formula & space group & method & unit cell volume [Å³] & number of atoms in the cell \\
\hline
BaSn2Te3 & Pmc21 & PBEsol & 408.8 & 12 \\
KO & P-62m & PBE & 227.1 & 12 \\